Calculated properties

- SrYAgSe2S [Cmcm]: r2SCAN elastic constant (C44) 17.0 GPa, elastic constant (C55) 28.3 GPa, elastic constant (C66) 35.2 GPa
- C20H20N4O18Tb2 [P-1]: r2SCAN+rVV10 elastic constant (C45) 1.6 GPa, elastic constant (C46) 3.1 GPa, elastic constant (C56) -0.5 GPa